formula; space group; system; expt.; functional; electronic heat capacity coefficient γ [mJ/(mol K²)]
Cu4Ti3; I4/mmm; (001)-plane biaxial strain: -2.4%; -; PBEsol+DMFT; 14.889
N2SiTi4; Cmcm; -; -; PBEsol+DMFT; 10.647
ZrTa2Fe3; P4/mmm; +2.4% biaxial strain in the (001) plane; -; PBEsol+DMFT; 37.710
ordered W0.5Mo0.5Pt; Pmmm; -; -; PBEsol+DMFT; 4.450
Ta2HfVC3; Cm; -; -; PBEsol+DMFT; 8.316
Zr6Cr3IrPt2; Cmmm; -; -; PBEsol+DMFT; 40.93
TiS2; P63/mmc; -; TiS2 (P-3m1): Sommerfeld coefficient 0.81 mJ/(mol K²) (metallic, degenerate sample, low-temperature heat capacity); PBEsol+DMFT; 0.813
TiAu2; I4/mmm; -2.4% biaxial strain in the (100) plane; -; PBEsol+DMFT; 8.646
AlScTiZr; P4/nmm; -; -; PBEsol+DMFT; 6.888
WRh3; I4/mmm; at 5 GPa; -; PBEsol+DMFT; 12.132
Co2Si; P-62m; -; -; PBEsol+DMFT; 20.043
B2MoTaW2; Cmmm; -; -; PBEsol+DMFT; 6.936
FeP2Ta6; P-62m; under +1.12% shear between [1-100] and [11-20]; -; PBEsol+DMFT; 17.964
(001)-oriented Ir2Nb surface; I41/amd; 12.0 Å thin film; -; PBEsol+DMFT; 5.622
TmFe4Si2; P42/mnm; -; -; PBEsol+DMFT; 57.953
S7SeSn3V; P3m1; (0001)-plane biaxial strain: -2%; -; PBEsol+DMFT; 55.03
BaSrNb2O6; Fm-3m; at 2.5 GPa; -; PBEsol+DMFT; 8.10
Al3Co2Ta; P4/mmm; -; -; PBEsol+DMFT; 10.086
Ru3Co2Si5; R-3m; -; -; PBEsol+DMFT; 37.35
Sc3Ru2Ga; P4/mmm; -; -; PBEsol+DMFT; 8.118
Co4Zn; I4/m; pressure: 12 GPa; -; PBEsol+DMFT; 49.545
GeNbTa; P-62m; -; -; PBEsol+DMFT; 8.358
NiPt; Amm2; under uniaxial strain of -0.5% in the [001] direction; unstrained Pt0.5Ni0.5 (alloy, disordered fcc, Fm-3m): Sommerfeld coefficient 12.81 mJ/(mol K²) (polycrystal, disordered, low-temperature specific heat); PBEsol+DMFT; 21.68
N3Ta2V; R32; lattice parameters set to VW2N3 values; -; PBEsol+DMFT; 0.600
Mo4CrMn3; P4/mmm; +3% biaxial strain in the (001) plane; -; PBEsol+DMFT; 80.24
OV2; P-3m1; -; -; PBEsol+DMFT; 6.786
BCFe2; P-6m2; -; -; PBEsol+DMFT; 9.292
(001)-oriented CaCo4In6 surface; I-42m; 9.5 Å thin film; -; PBEsol+DMFT; 61.85
AlFeGe; I4mm; -; -; PBEsol+DMFT; 25.851